Simulation summary

OsSeS (#198) was studied in r2SCAN, where its density equals 10.21 g/cm³, its energy above competing phases equals 20 meV/atom and its cohesive energy equals 4.90 eV/atom.
Within PBE, ZnHgS₂ (#156) is found to have a lowest optical phonon at the zone centre (negative if imaginary) of 40.21 cm⁻¹.
Within PBEsol, NaNSiO (#160) is found to have a lowest optical phonon at the zone centre (negative if imaginary) of -53.21 cm⁻¹.
TaW2Cu (F-43m) was studied in PBEsol, where its lowest optical phonon at the zone centre (negative if imaginary) equals 128.2 cm⁻¹.